Computed values

KAuI2Br2 in P21/c was studied in r²SCAN+rVV10, where its volume of the unit cell (Z = 2) equals 414.5 Å³.
MoNb$_2$Si$_2$ in P4/mbm was studied in PET-OMat-S (machine-learned potential), where its unit cell volume (10 atoms) equals 155.5 Å³ and its volume per atom equals 15.55 Å³.
Cd$_3$SnSSe$_3$ in I4mm was studied in MACE-MPA-0 (machine-learned potential), where its volume of the unit cell (Z = 2) equals 382.2 Å³ and its volume per atom equals 23.89 Å³.
Within r²SCAN, GaZnFeGe in P4$_2$nm is found to have a unit cell volume (16 atoms) of 245.0 Å³.
Within PET-OMAD-S (machine-learned potential), TaMo2 in I4/mmm is found to have a unit cell volume of 96.06 Å³ and a number of atoms in the cell of 6.
Within r²SCAN, RuCo$_3$ in P-6m2 is found to have a cell volume (4 atoms) of 46.28 Å³.
CdAlSbTe in Pmn21 was studied in r²SCAN+rVV10, where its volume of the unit cell (Z = 2) equals 252.4 Å³ and its volume per atom equals 31.55 Å³.
Within r²SCAN+rVV10, SnSi$_2$O$_5$ in Pna2$_1$ is found to have a unit cell volume of 444.8 Å³ and a number of formula units Z of 4.